Computed values

MnP-type iridium monosilicide by PBE => conventional cell volume (Z = 4) 115.1 Å³, volume per atom 14.39 Å³
CdMgTe4Zn2 (Pm) by PBE+SOC => unit cell volume (8 atoms) 263.9 Å³
Ag2Nb13S24 (P3m1) by r²SCAN => cell volume (39 atoms) 798.3 Å³
ZrO2 (P42/nmc) by vdW-DF3-opt2 => volume of the unit cell (6 atoms) 67.56 Å³
Fe5Mn2 (P-1) by r²SCAN => volume of the unit cell 173.3 Å³, number of atoms in the cell 14
Al3Cu4 (C2/m) by r²SCAN => unit cell volume 179.3 Å³, number of formula units Z 2
BiBr2NdO2 (P4mm) by r2SCAN+D4 => volume of the unit cell 124.9 Å³, number of atoms in the cell 6
B3 beryllium telluride by SCAN => volume of the conventional unit cell 179.3 Å³, number of atoms in the cell 8